Formula & Symmetry & Theory & Linear pressure coefficient of E$_g$ [meV/GPa] & Calculated volume deformation potential of the band gap a$_V$ [eV] & Calculated dE_g^dir/d ln V [eV] & Volume dependence of the magnetic moment, ∂ln m/∂ln V & Bulk modulus of elasticity [GPa] \\
\hline
CoSn(SO$_4$)$_2$ & #2 & r2SCAN+U & -27.0 & 1.42 & 1.38 & 0.01 & 52.6 \\